Simulation summary

We ran r2SCAN meta-GGA on BaSr2GaO4F (space group I4/mcm) (at 600 K) and found that its percentage ratio of third-order to harmonic forces under classical thermal sampling is 24, its percentage contribution of four-phonon processes to the scattering of heat-carrying phonons is 15 and its off-diagonal contribution to lattice thermal conductivity in percent is 31.
We ran r2SCAN meta-GGA on BaAu2Sn2 intermetallic (space group I4/mmm, tetragonal) and found that its Ba 5p electron count per atom (filled states) is 6.0, its band center ε_5p − EF of occupied Ba states is -13.75 eV, its Au 5d electron count per atom (filled states) is 9.7, its band center ε_5d − EF of occupied Au states is -4.71 eV, its Sn 5s electron count per atom (filled states) is 1.6 and its band center ε_5s − EF of occupied Sn states is -7.38 eV.
When Sc3TiN4 (scandium titanium nitride) (space group Cmmm, orthorhombic) is calculated with r2SCAN meta-GGA, the bulk modulus B0 is 234 GPa.
When BaS3 (barium sulfide) (space group Aea2, orthorhombic) is calculated with r²SCAN+rVV10, the C44 is 1.6 GPa, the C55 is 5.4 GPa and the C66 is 16.1 GPa.
When RbKAgP (rubidium potassium silver phosphide) (space group P2_1/m, monoclinic) is calculated with r2SCAN meta-GGA, the average electron effective mass is 0.39 m_0.
We ran HSE06 + SOC on n-type carriers in SrSiF6 (space group R-3m, rhombohedral) and found that its Seebeck coefficient S at room temperature and doping concentration 1e+18 cm⁻³ is -405 uV/K, its Seebeck coefficient S at room temperature and doping concentration 1e+19 cm⁻³ is -214 uV/K and its Seebeck coefficient S at room temperature and doping concentration 1e+20 cm⁻³ is -69 uV/K.
We ran r²SCAN+rVV10 on the GaS/BiTeBr vdW heterojunction and found that its binding energy per unit area is 10.79 meV Å⁻², its d_int is 3.452 Å and its interfacial dipole is -0.02 eV.
When V5Fe6Zn (space group Immm) is calculated with r2SCAN meta-GGA, the average Bader volume per V atom is 10.7 Å^3, the average Bader volume per Fe atom is 14.3 Å^3 and the average Bader volume per Zn atom is 13.2 Å^3.
When BaAg2U2S7 (space group I4/mmm) is calculated with r²SCAN+rVV10, the Ag-site Vzz is 4.45 ×10²¹ V/m², the Ag quadrupolar asymmetry parameter ηQ is 0.00, the Ba-site Vzz is -1.59 ×10²¹ V/m², the Ba quadrupolar asymmetry parameter ηQ is 0.00, the magnitude of the Ba quadrupole coupling constant is 9.09 MHz and the highest Ba NQR frequency is 4.54 MHz.
When SnPb5S5Se (space group Pm, monoclinic) (uniaxially strained by -1% along [100]) is calculated with MS-PBEl, the calculated Eg^dir is 0.256 eV.
When Ca3Mo2O7 (calcium molybdenum oxide) (space group Cc, monoclinic) (at a temperature of 600 K) is calculated with r²SCAN+U, the grain-interior phonon thermal conductivity parallel to a at 100 nm grain size is 2.1 W/(m K), the intragranular κ_lat along the b axis (grain size 100 nm) is 2.5 W/(m K) and the single-grain lattice thermal conductivity κl (c axis, 100 nm grain) is 2.7 W/(m K).
We ran r²SCAN+rVV10 on R-3m RbLaS2(10-14) on P-4m2 Si3Ge(110) [diamond structure (100)], fit 2 and found that its d_min (film–substrate) is 2.16 Å and its interfacial dipole is -2.07 eV.
When CoAl3O6 (cobalt aluminum oxide) (space group R3, rhombohedral) is calculated with r²SCAN+U, the largest ωLO among the polar modes is 844 cm-1.
We ran r2SCAN meta-GGA on Ta5Rh4Pt (space group P4/mmm) and found that its mean atomic volume is 15.7 Å3/atom.
We ran r2SCAN meta-GGA on Sr2GaGe6 (strontium gallium germanide) (space group C2/m, monoclinic) and found that its Fermi-level DOS projected onto Sr 4d orbitals (per eV per Sr atom) is 0.18, its Fermi-level DOS projected onto Ga 4s orbitals (per eV per Ga atom) is 0.031, its Fermi-level DOS projected onto Ga 4p orbitals (per eV per Ga atom) is 0.044, its Fermi-level DOS projected onto Ge 4s orbitals (per eV per Ge atom) is 0.017 and its Fermi-level DOS projected onto Ge 4p orbitals (per eV per Ge atom) is 0.18.
We ran r2SCAN meta-GGA on the (101) facet of Y2ScIn2 intermetallic (space group P4/mbm, tetragonal) (7.6 Å thick film) and found that its surface energy σ is 1.28 J m⁻².
When Sc2Zr3C4 (space group C2/m) is calculated with r2SCAN meta-GGA, the C46 is -3.4 GPa.
We ran r2SCAN meta-GGA on PbCrO4 (lead chromium oxide) (space group P2_1/c, monoclinic) and found that its C11 is 110 GPa, its C12 is 20.4 GPa, its C13 is 30.8 GPa, its C22 is 86.7 GPa, its C23 is 34.4 GPa and its C33 is 69.5 GPa.
When Li5CrCl8 (space group Cmmm) is calculated with r²SCAN+U, the mean atomic volume is 19.0 Å3/atom.
We ran r2SCAN meta-GGA on Zr4PtCu intermetallic (space group Cmmm, orthorhombic) and found that its hyperbolic spectral bandwidth Δ(ħω) is 0.00 eV and its absorptive part ε2 of the interband dielectric function averaged from 800 to 2500 nm is 47.
When Fe2Co intermetallic (space group P-3m1, trigonal) is calculated with r2SCAN meta-GGA, the magnetic moment per atom is 2.40 μB per atom.
We ran r2SCAN meta-GGA on Sr2V2O7 (strontium vanadium oxide) (space group C2/m, monoclinic) and found that its total (electronic + ionic) dielectric constant is 8.3.
We ran DFT (PBEsol) on the (101) facet of La2Cu2Ga intermetallic (space group P4/mbm, tetragonal) (5.2 Å thick film) and found that its surface energy σ is 1.03 J m⁻².
We ran r2SCAN meta-GGA on La5Bi2O12 (lanthanum bismuth oxide) (space group C2/m, monoclinic) and found that its absorption cross section per unit volume of a small sphere in water from 400 to 700 nm is 2.3 μm²/μm³ and its absorption cross section per unit volume of a small sphere in water from 700 to 1350 nm is 0.49 μm²/μm³.
When ScInN2 (scandium indium nitride) (space group Pmmn, orthorhombic) is calculated with rev-vdW-DF2, the calculated Eg^dir is 1.926 eV.
We ran r²SCAN + SOC on n-type carriers in NaCuTiS3 (sodium copper titanium sulfide) (space group Pnma, orthorhombic) (remark: The undoped crystal's own electrons and holes change the coefficient by 10 μV/K or more up to 10¹⁸ per cm³ at 300 K, up to 10²⁰ at 600 K and up to 10²⁰ at 900 K, and the second set's often at heavier doping and lower temperature too. Those values, of which some even have their sign reversed, hang on the gap, and on giving electrons and holes the same relaxation time. r2SCAN usually makes a gap too narrow. HSE06 gives these bands a gap of 0.96 eV) and found that its peak τ-scaled power factor σS²/τ at room temperature is 12 ×10¹⁰ W/(m K² s), its peak τ-scaled power factor σS²/τ at 600 K is 19 ×10¹⁰ W/(m K² s) and its peak τ-scaled power factor σS²/τ at 900 K is 24 ×10¹⁰ W/(m K² s).
When Au2Te3Se (space group P-1, triclinic) is calculated with r²SCAN+rVV10, the bulk resistivity times mean free path along the axis where the product is largest is 22.3 ×10⁻¹⁶ Ω m².
We ran r2SCAN meta-GGA on LaTa3O9 (lanthanum tantalum oxide) (space group Pnma, orthorhombic) and found that its calculated logarithmic volume derivative of the minimum direct bandgap is -2.07 eV and its inverse volume compressibility is 187 GPa.
When Ba3Lu4O9 (space group R32) is calculated with r2SCAN meta-GGA (remark: signs depend on the cell's orientation), the piezoelectric stress coefficient e11 is 0.08 C/m² and the piezoelectric stress coefficient e14 is -0.19 C/m².
We ran DFT (PBEsol) on Mo3HfC2N2 (space group P3m1, trigonal) and found that its electronic density of states near the Fermi level (within about 0.2 eV) is 0.324 states/eV per atom, its Voigt–Reuss–Hill shear modulus is 214.4 GPa, its aggregate Young's modulus Y (VRH) is 528.8 GPa, its second-order elastic constant C11 is 547.9 GPa, its second-order elastic constant C12 is 179.9 GPa and its second-order elastic constant C13 is 203.4 GPa.
When Y4AgGa3 intermetallic (space group P-1, triclinic) is calculated with r2SCAN meta-GGA (remark: the magnetic order is undecided), the largest atom-resolved magnetic moment is 0.12 μB, the magnetization is 0.07 T and the absolute DOS spin polarization at EF is 36 %.
We ran r²SCAN + SOC on Ba3Ga2Sb4 (barium gallium antimonide) (space group C2/m, monoclinic) (remark: The undoped crystal's own electrons and holes change the coefficient by 10 μV/K or more up to 10²⁰ per cm³ at 300 K, up to 10²¹ at 600 K and up to 10²¹ at 900 K, and the second set's often at heavier doping and lower temperature too. Those values, of which some even have their sign reversed, hang on the overlap, and on giving electrons and holes the same relaxation time. r2SCAN can close a real gap. HSE06 gives these bands no gap) and found that its undoped thermopower at room temperature with ∇T along the direction of best electrical conduction is -21 uV/K, its undoped thermopower at 600 K with ∇T along the direction of best electrical conduction is -23 uV/K, its undoped thermopower at 900 K with ∇T along the direction of best electrical conduction is -28 uV/K, its intrinsic thermopower along the second most conductive direction at room temperature is 18 uV/K, its intrinsic thermopower along the second most conductive direction at 600 K is 42 uV/K and its intrinsic thermopower along the second most conductive direction at 900 K is 57 uV/K.